r2SCAN+rVV10 with HSE06 band edges gives the cubic NaCl(110)/bixbyite-type Pr$_{2}$O$_{3}$(110) heterojunction (remark: 4f levels left out) a VBM of NaCl relative to Pr$_{2}$O$_{3}$ of -1.22 eV and a CBM of NaCl relative to Pr$_{2}$O$_{3}$ of 0.421 eV.
r2SCAN+rVV10 with HSE06 band edges predicts that the cubic Si(100)/orthorhombic SiS$_{2}$(010) heterojunction, coincidence cell 2 has a VBM of Si relative to SiS$_{2}$ of 2.29 eV and a CBM of Si relative to SiS$_{2}$ of -0.474 eV.